Compound, Symmetry, Theory, Result
Cd3Zn2TeSe4, Imm2, r2SCAN+rVV10, shortest Zn–Se bond length 2.44 angstrom; shortest Cd–Se bond length 2.64 angstrom; shortest Cd–Te bond length 2.77 angstrom
orthorhombic SrMn₆O₁₁, "Cmc2₁, #36", r2SCAN+U, shortest Mn–O bond length 1.88 angstrom; shortest Sr–O bond length 2.68 angstrom
hexagonal BaPd₃In₂, "P6/mmm, #191", r²SCAN, shortest Pd–In bond length 2.74 angstrom; shortest Ba–In bond length 3.46 angstrom
LaIr3Al2, P6/mmm, r²SCAN, shortest Ir–Al bond length 2.51 angstrom; shortest La–Al bond length 3.25 angstrom